Computed values

GFN1-xTB (tight binding) gives zinc blende SiGe (F-43m) a unit cell volume of 185.1 Å³, a number of formula units Z of 4 and a volume per atom of 23.14 Å³.
DFT-r2SCAN predicts that MgBa2SbO6 (R-3m) has a unit cell volume (hexagonal axes) of 864.0 Å³ and a number of atoms in the cell of 60.
r2SCAN+rVV10 predicts that In2Zn2ZrHf3 (I4mm) has a unit cell volume of 310.3 Å³ and a number of formula units Z of 2.
SG4 gives CaSrNCl (P-3m1) a unit cell volume (Z = 2) of 164.5 Å³.
DFT-r2SCAN predicts that WGaK3N4 (Pnna) has a unit cell volume of 672.1 Å³ and a number of atoms in the cell of 36.
DFT-r2SCAN predicts that ZnRhCaSi2 (I-4m2) has a unit cell volume of 168.6 Å³ and a number of atoms in the cell of 10.
DFT (LDA) predicts that Ta2GeC (R3m) has a unit cell volume (hexagonal axes, 12 atoms) of 163.6 Å³.
DFT-r2SCAN gives Al4Ni3Sc3 (Im-3m) a unit cell volume of 656.4 Å³ and a number of atoms in the cell of 40.
DFT-r2SCAN predicts that SnCuBa (C2/m) has a unit cell volume of 358.8 Å³, a number of formula units Z of 4 and a volume per atom of 29.90 Å³.
DFT-r2SCAN gives Bi2TeO6 (Cmce) a unit cell volume of 482.6 Å³, a number of formula units Z of 4 and a volume per atom of 13.41 Å³.
DFT-r2SCAN predicts that Lu2EuO4 (Pnma) has a unit cell volume (Z = 4) of 385.0 Å³.
r2SCAN+rVV10 gives YCoI (P-3m1) a unit cell volume of 158.6 Å³, a number of formula units Z of 2 and a volume per atom of 26.43 Å³.
DFT-HSE06 gives Ag3CuCs4O4 (Fmm2) a unit cell volume (Z = 4) of 1301 Å³.
r2SCAN+rVV10 gives Rb4Y3PaS8 (R-3m) a unit cell volume (hexagonal axes, Z = 3) of 1301 Å³ and a volume per atom of 27.11 Å³.
rev-vdW-DF2 predicts that B4As3N (P-43m) has a unit cell volume of 93.25 Å³ and a number of atoms in the cell of 8.
MACE-MPA-0 (machine-learned potential) predicts that TiTa2Ru3 (P4/mmm) has a unit cell volume of 92.78 Å³ and a number of formula units Z of 1.
DFT-r2SCAN predicts that BeNi4W (C2/m) has a unit cell volume of 131.6 Å³ and a number of formula units Z of 2.
r2SCAN+rVV10 predicts that Al2V (Cmmm) has a unit cell volume of 171.6 Å³ and a number of atoms in the cell of 12.
DFT-r2SCAN predicts that CaSi2 (I41/amd) has a unit cell volume (Z = 4) of 245.9 Å³.
DFT-PBE gives Ga2Hg3Pt3 (Pm) a unit cell volume (Z = 1) of 167.7 Å³.
DFT-r2SCAN predicts that BaSrMn2O6 (P-6m2) (remark: not the ground state) has a unit cell volume of 131.4 Å³ and a number of formula units Z of 1.
MACE-MPA-0 (machine-learned potential) gives MnMo6Se8 (R-3) a unit cell volume (hexagonal axes, 45 atoms) of 914.7 Å³.
DFT-PBEsol gives B1 BaS a unit cell volume of 253.7 Å³ and a number of atoms in the cell of 8.
DFT-PBEsol predicts that TiSrBaO4 (I4mm) has a unit cell volume (14 atoms) of 199.9 Å³.